Computed values

r²SCAN+rVV10 run on Ti₃As₂Te₂ (space group #166) finished: unit cell volume (hexagonal axes) = 450.4 Å³, number of formula units Z = 3, volume per atom = 21.45 Å³
PBE+U run on Cr₃AgO₆ (space group #12) finished: volume of the conventional unit cell = 287.2 Å³, number of atoms in the cell = 20
r²SCAN run on Cr₂S₃ (space group #62) finished: unit-cell volume = 362.4 Å³, number of atoms in the cell = 20, volume per atom = 18.12 Å³
GGA-PBE run on simple cubic Bi (space group #221) finished: cell volume V (1 atom) = 35.52 Å³, volume per atom = 35.52 Å³
GGA-PBE run on hcp Mg (space group P63/mmc) finished: cell volume (2 atoms) = 45.65 Å³
AM05 run on HfZrRe4 (space group F-43m) finished: cell volume V = 405.7 Å³, number of formula units Z = 4, volume per atom = 16.91 Å³
r²SCAN run on antiferrodistortive SrTiO₃ finished: unit cell volume = 239.6 Å³, number of atoms in the cell = 20
r²SCAN run on Cd₄PbS₃Se₂ (space group #44) finished: unit cell volume = 572.3 Å³, number of atoms in the cell = 20, volume per atom = 28.62 Å³
PET-MAD-S 1.6 (machine-learned potential) run on CdBeSeTe (space group #156) finished: unit-cell volume (Z = 1) = 102.8 Å³, volume per atom = 25.69 Å³
GGA-PBEsol run on Ti3GeC2 (space group P63/mmc) finished: volume of the conventional unit cell = 144.0 Å³, number of formula units Z = 2, volume per atom = 12.00 Å³
GGA-PBEsol run on Pb4Mg4S7Se (space group Cm) finished: volume of the conventional unit cell = 859.7 Å³, number of atoms in the cell = 32
HSE run on CuZnAl2GeSi2BN8 (space group Pc) finished: volume of the conventional unit cell (Z = 2) = 309.8 Å³
MACE-MPA-0 (machine-learned potential) run on HfZr₂NbN₄ (space group #160) finished: cell volume V (hexagonal axes, 24 atoms) = 282.9 Å³
HSE run on HgBe₃Se₄ (space group #215) finished: unit cell volume (8 atoms) = 158.9 Å³
GGA-PBE run on Cd₂ZnTe₃ (space group #119) finished: unit-cell volume (Z = 2) = 403.0 Å³
r²SCAN+rVV10 run on Cd(SeH)Br (space group #186) finished: unit-cell volume (8 atoms) = 186.6 Å³
PET-OMAD-S (machine-learned potential) run on MgCdHgSe₃ (space group #156) finished: unit cell volume (Z = 1) = 166.1 Å³, volume per atom = 27.69 Å³
DFT-LDA run on β-GeS₂ (space group #14) finished: volume of the conventional unit cell (48 atoms) = 1158 Å³, volume per atom = 24.13 Å³
r²SCAN+D3(BJ) run on 3R-WS₂ finished: unit-cell volume (hexagonal axes) = 161.6 Å³, number of formula units Z = 3, volume per atom = 17.95 Å³
GGA-PBEsol run on GeSn5C2 (space group Pm) finished: volume of the unit cell (8 atoms) = 170.2 Å³, volume per atom = 21.28 Å³
r²SCAN+rVV10 run on Dy₆CoTe₂ (space group #189) finished: cell volume (Z = 1) = 232.0 Å³
r²SCAN run on SnGe₃ (space group #156) finished: cell volume V = 103.2 Å³, number of formula units Z = 1, volume per atom = 25.80 Å³
MS0 run on CsBe₄As₃ (space group #123) finished: cell volume = 151.7 Å³, number of atoms in the cell = 8
rVV10 run on Sn₂TeSe₄S₂ (space group #5) finished: cell volume V (18 atoms) = 478.5 Å³
BLYP run on Ni₃Pb (space group #221) finished: unit-cell volume = 59.14 Å³, number of atoms in the cell = 4
r²SCAN run on Ca4Rh8P7 (space group P21/m) finished: unit-cell volume = 636.9 Å³, number of atoms in the cell = 38
GGA-PBEsol run on Y₈O₈STe₃ (space group #123) finished: unit cell volume (20 atoms) = 361.1 Å³
r²SCAN run on TaSb₃O₈ (space group #7) finished: unit cell volume (Z = 2) = 320.2 Å³, volume per atom = 13.34 Å³
OFR2 run on Ti₂TaC (space group #194) finished: cell volume V = 112.8 Å³, number of atoms in the cell = 8
r²SCAN+rVV10 run on Ba4P2Te (space group I-42d) finished: cell volume V = 988.7 Å³, number of formula units Z = 4, volume per atom = 35.31 Å³
DFT-LDA run on K₂Cd₂OSe₂ (space group #12) finished: volume of the conventional unit cell (Z = 2) = 329.3 Å³
r²SCAN run on Ga₄PAs₂Sb (space group #115) finished: unit-cell volume = 188.1 Å³, number of formula units Z = 1, volume per atom = 23.52 Å³